At the r²SCAN+rVV10 level, TaO2 (Immm) shows a unit cell volume of 469.1 Å³ and a number of formula units Z of 12.

According to r²SCAN+D3, (H₃O)SiH₃F₂ (P1) has a cell volume V (10 atoms) of 99.50 Å³.

At the DFT-PBEsol level, Li₂SbTe₅ (P4/mmm) shows a unit-cell volume of 220.6 Å³ and a number of formula units Z of 1.

According to r²SCAN+rVV10, La₄Ge₃ (I4̄3d) has a volume of the unit cell (28 atoms) of 816.5 Å³.

At the DFT-PBEsol level, Cs₂K₂Mg₄SbAs₃ (I4mm) shows a cell volume of 720.9 Å³ and a number of formula units Z of 2.

At the DFT-r2SCAN level, Y₄ZnS₃ (I4/mmm) shows a cell volume V (16 atoms) of 353.6 Å³.

At the PET-OMAD-S (machine-learned potential) level, KBC (P63/mmc) shows a conventional cell volume (Z = 2) of 67.84 Å³.

At the DFT-r2SCAN level, SrMg4In4 (P42/nmc) shows a volume of the unit cell of 479.7 Å³ and a number of formula units Z of 2.

At the DFT-PBEsol level, YScAlN₃ (P3m1) shows a cell volume V (6 atoms) of 67.42 Å³.

According to DFT-r2SCAN, SrDy₂O₄ (Pnma) has a volume of the unit cell (28 atoms) of 408.5 Å³ and a volume per atom of 14.59 Å³.

At the DFT-r2SCAN level, CaMgGe₂O₆ (C2/c) shows a unit cell volume (40 atoms) of 489.6 Å³.

At the DFT-PBE level, MnSnGe (P4/nmm) (remark: not the ground state) shows a cell volume V (Z = 2) of 112.9 Å³.

According to DFT-r2SCAN, Mn3N (P6322) has a volume of the unit cell (8 atoms) of 95.04 Å³.

At the DFT-r2SCAN level, NaCl-type MgSe shows a volume of the conventional unit cell (8 atoms) of 163.1 Å³.

According to HISS, Sr₂Bi₂Se₇ (Imma) has a cell volume V (44 atoms) of 1334 Å³.

At the DFT-r2SCAN level, ordered Ge₀.₅Si₀.₅MoSb (P4̄m2) shows a unit cell volume of 107.3 Å³ and a number of atoms in the cell of 6.

According to r²SCAN+rVV10, pre-perovskite PbTiO3 (I4/m) has a unit cell volume of 576.8 Å³ and a number of atoms in the cell of 40.

According to r²SCAN+rVV10, In₆S₇ (P2₁/m) has a volume of the conventional unit cell of 595.7 Å³ and a number of formula units Z of 2.

According to DFT-r2SCAN, MnCo2CuAl4 (Cmmm) has a cell volume V of 196.0 Å³ and a number of formula units Z of 2.

At the PET-OMat-S (machine-learned potential) level, Co₂Ge (Fm3̄m) shows a cell volume V of 160.5 Å³ and a number of formula units Z of 4.

At the DFT-PBEsol level, LuGaNb2O8 (Cm) shows a cell volume (24 atoms) of 325.8 Å³.

According to DFT-r2SCAN, wurtzite BeS has a unit cell volume of 57.82 Å³, a number of atoms in the cell of 4 and a volume per atom of 14.45 Å³.

At the DFT-r2SCAN level, LiPdPtBe (F4̄3m) shows a unit-cell volume (Z = 4) of 186.6 Å³ and a volume per atom of 11.66 Å³.

According to DFT-r2SCAN, BeZnHg3Te5 (Pm) has a unit cell volume (Z = 2) of 628.4 Å³.